formula, symmetry, functional, result
GaAl5AsP5, Pmm2, GFN1-xTB (tight binding), cell volume (12 atoms) 258.7 Å³
CuGaTe2, P-4m2, HSE, cell volume (4 atoms) 110.4 Å³
Ba2GeAs2, P21/c, r2SCAN+rVV10, cell volume (20 atoms) 623.8 Å³; volume per atom 31.19 Å³
Al2SiTe, I-42d, HSE06+D3, cell volume (Z = 4) 405.4 Å³
ZnSc3Ru2, P4/mmm, AM05, cell volume 100.1 Å³; number of atoms in the cell 6
NbGeO4, Cmmm, MACE-MPA-0 (machine-learned potential), cell volume (Z = 2) 133.7 Å³; volume per atom 11.14 Å³
hcp Hf, -, GGA-PBEsol, cell volume (2 atoms) 43.40 Å³
Hg4SSe2Te, Amm2, PET-OMAD-S (machine-learned potential), cell volume 469.7 Å³; number of formula units Z 2; volume per atom 29.35 Å³
HfSnTe3S, Pm, PBE+D3(BJ), cell volume 174.4 Å³; number of formula units Z 1; volume per atom 29.06 Å³
ZrPtPd2, Cmcm, MACE-MPA-0 (machine-learned potential), cell volume (16 atoms) 264.9 Å³
CaCu2GeSi, I4mm, GGA-PBEsol, cell volume 163.0 Å³; number of formula units Z 2
CsInPb2F6, R3, GGA-PBE, cell volume (hexagonal axes) 677.3 Å³; number of atoms in the cell 30
NaHgAs, Pnma, r2SCAN+rVV10, cell volume (Z = 4) 272.2 Å³
NaGeCl3, P63, rev-vdW-DF2, cell volume (Z = 2) 266.5 Å³; volume per atom 26.65 Å³
tetragonal SrSnO3, I4/mcm, SevenNet-0 (machine-learned potential), cell volume (Z = 4) 275.2 Å³
GaAlBi2, P3m1, PET-MAD-S 1.6 (machine-learned potential), cell volume 129.0 Å³; number of formula units Z 1; volume per atom 32.24 Å³
CuCNTe, P63mc, DFT-LDA, cell volume 173.7 Å³; number of formula units Z 2; volume per atom 21.72 Å³
SnGe5Se5Te, P3m1, PET-OMAD-S (machine-learned potential), cell volume (12 atoms) 279.5 Å³
perovskite CaCoH3, -, r²SCAN, cell volume 43.75 Å³; number of formula units Z 1
CsKGaCl5, Imm2, BLYP, cell volume 618.4 Å³; number of formula units Z 2
TiCu, Pmma, GGA-PBE, cell volume 57.51 Å³; number of formula units Z 2; volume per atom 14.38 Å³
Lu2Sc7Cl11, Amm2, r²SCAN, cell volume (Z = 2) 1091 Å³; volume per atom 27.28 Å³
CsRbH2S2, Pm, r²SCAN, cell volume 174.4 Å³; number of formula units Z 1
RhPd8, I4/mmm, PET-OMAD-S (machine-learned potential), cell volume (Z = 2) 259.8 Å³
PdPtCu6, Fm-3m, RPBE, cell volume (32 atoms) 426.5 Å³
Co4Ir2Ni3, C2/m, vdW-DF2, cell volume (18 atoms) 230.4 Å³
Zr3Cu4Si2, P-62m, r²SCAN, cell volume (9 atoms) 138.4 Å³; volume per atom 15.38 Å³
AuBe5-type ZrNi5, F-43m, r2SCAN+rVV10, cell volume (Z = 4) 290.9 Å³; volume per atom 12.12 Å³
Sr6AgN, C2/m, DFT-LDA, cell volume 558.1 Å³; number of atoms in the cell 16
NaAgCdSnO4, I-4, HSE, cell volume 259.2 Å³; number of formula units Z 2
ScBr2Cl, C2/m, r2SCAN+rVV10, cell volume 464.6 Å³; number of formula units Z 4
Al4GaAs5, Cm, GFN1-xTB (tight binding), cell volume (20 atoms) 442.0 Å³